## C$_{30}$H$_{32}$N$_{2}$O$_{2}$S$_{2}$Si$_{2}$ (P$\bar{1}$, No. 2)
r2SCAN+rVV10 results
field gradient Vzz (N): -8.15 ×10²¹ V/m²
field gradient's asymmetry (N): 0.02
quadrupole coupling size (N): 4.03 MHz
highest NQR line (N): 3.04 MHz
field gradient Vzz (Si): 3.44 ×10²¹ V/m²
field gradient's asymmetry (Si): 0.05

## YOI on WS2
HSE06 with r2SCAN's spin-orbit shift results
calculated lower sheet's gap: 2.04 eV
calculated upper sheet's gap: 4.44 eV

## Sc$_{4}$O (Cmce, No. 64)
optPBE-vdW results
density of states within about 0.2 eV of the Fermi level: 1.685 states/eV per atom

## MgCu2-type YbNi$_{2}$
r²SCAN results
net moment: 0.21 μB/atom

## amorphous Fe$_{56}$Nb$_{16}$Si$_{16}$Ta$_{12}$
r²SCAN results
remark: a learned potential made the glass
harmonic heat capacity (100 K): 0.187 J/(g K)
harmonic heat capacity (150 K): 0.251 J/(g K)
harmonic heat capacity (200 K): 0.285 J/(g K)
harmonic heat capacity (250 K): 0.304 J/(g K)
harmonic heat capacity (300 K): 0.315 J/(g K)
harmonic heat capacity (400 K): 0.327 J/(g K)

## Fe$_{4}$GeO$_{8}$ (C2/m, No. 12)
r2SCAN+U shifted to the HSE06 gap results
refractive index at long wavelengths: 2.11
electronic permittivity: 4.46
refractive index at 589 nm: 2.20
birefringence at long wavelengths: 0.103
birefringence at 589 nm: 0.108
Abbe number: 16

## Y$_{3}$PdZn$_{2}$ (P4/mmm, No. 123)
MACE-MPA-0 (machine-learned potential) results
energy of formation: -0.55 eV/atom

## MgNiO$_{3}$ (R$\bar{3}$, No. 148), p-type carriers
r2SCAN+U + SOC results
Seebeck coefficient at 900 K (doping 1e+18 per cm³): 904 μV/K
Seebeck coefficient at 900 K (doping 1e+19 per cm³): 709 μV/K
Seebeck coefficient at 900 K (doping 1e+20 per cm³): 510 μV/K
Seebeck coefficient at 900 K (doping 1e+21 per cm³): 312 μV/K